Calculated properties

r²SCAN+rVV10 gives SnGa4Sb2Te (I-42m) a gap slope with pressure of 134 meV/GPa, a calculated gap slope with log volume of -6.85 eV, a calculated least direct gap slope with log volume of -6.85 eV and a hydrostatic bulk modulus of 51.1 GPa.
DFT (PBEsol) gives a (114)-oriented Pd7W surface (I4/mmm) a surface energy of 1.82 J/m².